First-principles data

- Li₂In₃ in #141: DFT-r2SCAN unit-cell volume 457.4 Å³, number of formula units Z 4
- Zn₂Cd₃SSe₄ in #44: vdW-DF2 unit cell volume (20 atoms) 572.7 Å³
- Rb₃AgNp₂O₉ in #164: DFT-r2SCAN unit-cell volume (Z = 1) 243.3 Å³, volume per atom 16.22 Å³
- Cs₂ZnGe₃S₈ in #14: DFT-HSE06 (remark: it relaxed far from the starting structure) unit cell volume 1698 Å³, number of atoms in the cell 56
- Ba₂AlGeP in #11: PET-OMAD-S (machine-learned potential) unit cell volume (10 atoms) 295.8 Å³, volume per atom 29.58 Å³
- Sc₂SiSe in #63: SevenNet-0 (machine-learned potential) unit cell volume 314.1 Å³, number of atoms in the cell 16
- SrPbIn₂Ge₈N₁₄ in #81: DFT-r2SCAN cell volume (Z = 1) 331.0 Å³, volume per atom 12.73 Å³
- NdTaO₄ in #14: DFT-PBEsol cell volume (24 atoms) 313.4 Å³
- SrSnS₂ in #26: rev-vdW-DF2 unit cell volume (8 atoms) 216.3 Å³
- SnBiBr in #156: r²SCAN+rVV10 cell volume V 89.74 Å³, number of atoms in the cell 3
- Bi2SeS2 in Pnma: DFT-HSE06 unit cell volume 561.2 Å³, number of formula units Z 4, volume per atom 28.06 Å³
- WCo₃GeSi₃ in #146: DFT-PBE volume of the conventional unit cell (hexagonal axes, 24 atoms) 300.4 Å³